We ran GGA-PBEsol on WTiN (space group P2/m) and found that its unit cell volume (6 atoms) is 71.30 Å³.